DFT results

According to DFT (r2SCAN), YMg2Ag (space group Cmcm) has a unit cell volume of 373.0 Å³ and a number of atoms in the cell of 16. At the DFT (LDA) level, zirconium silicon selenide (space group No. 129) shows a conventional cell volume (6 atoms) of 105.6 Å³.